Computed values

We ran DFT-r2SCAN on Pt2SnBi [Pmmn, No. 59] and found that its mean atomic volume is 21.7 Å³ per atom.
When the BaPdWO6 (11-22) surface [P312, No. 149] (top layer O, then 2 O) is calculated with DFT-r2SCAN, the vertical relaxation of surface oxygen (negative towards the centre of the slab) is -0.38 Å.
We ran QSGW on La2S3 [P21/m, No. 11] and found that its onset of the high-absorption region (α ≥ 10/μm) is 3.737 eV, its optical reflectance for 589 nm light is 20.97 %, its n at 589 nm is 2.690, its k at 589 nm is 0.000, its n at 193 nm is 2.675 and its k at 193 nm is 1.664. In the lab, La2S3 (phase not stated) shows a refractive index of 2.85 (at 589 nm, only one index listed).
We ran r2SCAN+D3(BJ) on C4H8N10O8 [P-1, No. 2] (+3% equibiaxial strain in (001), other strain components zero) and found that its energy relative to the unstrained structure is 2.529 meV per atom and its mean in-plane stress σ∥ (positive = tensile) is 1.293 GPa.
We ran r2SCAN+U on GaCrTaO6 [P42nm, No. 102] and found that its site-resolved magnetic moment (Cr) is 1.77 Bohr magnetons.
We ran r2SCAN+rVV10 on Hg2PdBr8 [C2/m] and found that its shortest Pd–Br distance is 2.49 Å and its shortest Hg–Br distance is 2.57 Å.
When Rb3InSb2 [Ibam] is calculated with r2SCAN+rVV10, the calculated electronic band gap is 0.93 eV.
When CaYGaGe [Amm2, No. 38] is calculated with DFT-r2SCAN, the average imaginary part of the interband relative permittivity (800–2500 nm) is 16.